Compound	Space group	Functional	Unit cell volume [Å³]	Number of formula units Z
monoclinic CrNa2F4	P2_1/c, #14	r2SCAN+U	177.1	2